Computed values

r²SCAN+SOC run on Zr3O (R-3c, #167) finished: cell volume V (hexagonal axes) = 431.8 Å³, number of formula units Z = 6
r2SCAN meta-GGA run on TaCuAg2Te4 (P-42m, #111) finished: cell volume V (8 atoms) = 247.1 Å³, volume per atom = 30.89 Å³
r2SCAN meta-GGA run on TlCsO2 (R3m, #160) finished: cell volume V (hexagonal axes, 12 atoms) = 221.0 Å³, volume per atom = 18.42 Å³
r2SCAN meta-GGA run on Cd8SeTe7 (R3m, #160) finished: cell volume V (hexagonal axes) = 1653 Å³, number of formula units Z = 3
RPBE run on WC-type niobium mononitride (P-6m2, #187) finished: cell volume V = 22.24 Å³, number of atoms in the cell = 2
r2SCAN meta-GGA run on Mn6CrGe6 (P6/mmm, #191) finished: cell volume V = 183.0 Å³, number of formula units Z = 1
DFT (PBEsol) run on LiCsS (R-3m, #166) finished: cell volume V (hexagonal axes, Z = 6) = 544.6 Å³
PET-OMat-S (machine-learned potential) run on Al2In2SrBa (P4mm, #99) finished: cell volume V = 184.3 Å³, number of formula units Z = 1, volume per atom = 30.72 Å³
r²SCAN+rVV10 run on NbSnO3 (R3m, #160) finished: cell volume V (hexagonal axes) = 202.9 Å³, number of formula units Z = 3
r²SCAN+rVV10 run on GaIn4As5 (I-4m2, #119) finished: cell volume V = 539.4 Å³, number of formula units Z = 2
DFT-LDA run on CAl4Cl6O (R3m, #160) finished: cell volume V (hexagonal axes, Z = 3) = 845.8 Å³, volume per atom = 23.49 Å³
r²SCAN+rVV10 run on arsenic sulfoiodide (Pna2_1, #33) finished: cell volume V = 349.7 Å³, number of atoms in the cell = 12, volume per atom = 29.14 Å³
DFT (PBE) run on LiMg3 (Fm-3m) finished: cell volume V (16 atoms) = 345.3 Å³
B3LYP run on CeN (Fm-3m) finished: cell volume V = 144.4 Å³, number of formula units Z = 4
MS2 run on scandium tribromide (Pm-3m, #221) finished: cell volume V = 147.2 Å³, number of formula units Z = 1
DFT (PBEsol) run on ZrHfO4 (Pnc2) finished: cell volume V = 146.5 Å³, number of formula units Z = 2